Calculated properties

* La7Co2Ag2 (space group Cmmm): r²SCAN E_above_hull 94 meV/atom, cohesive energy E_c 3.92 eV/atom, DOS(E_F) 0.93 per eV per atom, bare Sommerfeld coefficient 24.1 mJ/(mol K²), D_calc 6.63 g cm⁻³
* Co2Pt2PdNi (space group P4mm): PBEsol+DMFT Sommerfeld coefficient γ 108.84 mJ/(mol K²)
* Ag2CuSbSe4 (space group I-42m): r2SCAN+rVV10 S_vib(50 K) 78.4 J/(mol K), S_vib(100 K) 163.2 J/(mol K), S_vib(200 K) 281.6 J/(mol K), S_vib(298 K) 356.8 J/(mol K), S_vib(600 K) 493.6 J/(mol K), S_vib(1000 K) 595.2 J/(mol K)
* Ni3In (space group P6_3/mmc): r²SCAN C_V at 50 K 23.2 J/(mol K), C_V at 100 K 60.8 J/(mol K), C_V at 200 K 86.8 J/(mol K), C_V at 298 K 93.6 J/(mol K), C_V at 600 K 98.4 J/(mol K), C_V at 1000 K 99.2 J/(mol K)